Simulation summary

r²SCAN run on Cu₂GaAlSe₂S₂ [C2, No. 5] finished: electron DOS mass = 0.18 m_e, DOS effective mass md* for holes = 1.18 m_e, smallest splitting between the lowest and next conduction bands near the conduction band minimum = 0.89 eV, lightest principal electron mass = 0.18 m_e, maximum directional electron effective mass = 0.20 m_e, absolute CBM offset between spin channels = 0.00 eV
PBEsol run on YFePdSi₂ [I4̄m2, No. 119] finished: lowest zone-center optical phonon frequency (negative if imaginary) = 148.5 1/cm
r²SCAN run on Ti2CuZn3 [P63/mmc], (10-11) surface finished: surface formation energy = 1.86 J m-2
HSE06 + spin-orbit coupling run on Cu₂ZnSnSeS₃ [P1, No. 1] finished: intrinsic Seebeck coefficient at 600 K = -570 μV/K, intrinsic Seebeck coefficient at 900 K = -343 μV/K
r²SCAN+rVV10 run on Pnma Sb2Se3(100) on Fm-3m PbS(100) finished: work of separation = 0.29 J m-2, minimum distance across the interface d_min = 3.25 Å, interface dipole (ID) = 0.03 eV
r²SCAN run on La₆Co₂Ag [Immm, No. 71] finished: ⟨V_Bader⟩(La) = 29.0 Å^3, ⟨V_Bader⟩(Co) = 22.6 Å^3, ⟨V_Bader⟩(Ag) = 36.6 Å^3
r²SCAN+rVV10 run on V₂CSe₂ [R3̄m, No. 166] finished: imaginary dielectric function ε2 (interband only) at 0.5 eV = 43, imaginary dielectric function ε2 (interband only) at 0.75 eV = 21, imaginary dielectric function ε2 (interband only) at 1 eV = 20, imaginary dielectric function ε2 (interband only) at 1.25 eV = 14, imaginary dielectric function ε2 (interband only) at 1.5 eV = 12, imaginary dielectric function ε2 (interband only) at 2 eV = 16
HSE06 run on Sc3Ni2Hg [P4/mmm] finished: average volume per atom = 17.6 Å³/atom